Simulation summary

According to LDA, AlFe2 [P-3m1, no. 164] has a K_MCA (> 0 for an easy axis) of -1.016 MJ/m³, an orbital magnetic moment of the most magnetic element of 0.037 μ_B, a polycrystalline Poisson's ratio ν (Hill average) of 0.301, a longitudinal sound speed in the polycrystalline material of 6.646 km/s, an aggregate shear-wave velocity VS of 3.549 km/s and a Debye temperature ΘD from the average sound velocity of 526.1 K.